First-principles data

Ta5Mo2 (space group C2/m)
functional: r2SCAN
R at λ = 450 nm: 51 %
R at λ = 550 nm: 52 %
R at λ = 633 nm: 54 %
R at λ = 650 nm: 54 %